DFT results

1. WAlB MAB phase: r2SCAN W 5d contribution to N(EF) in states per eV per W atom 0.40, Al 3p contribution to N(EF) in states per eV per Al atom 0.080, B 2p contribution to N(EF) in states per eV per B atom 0.051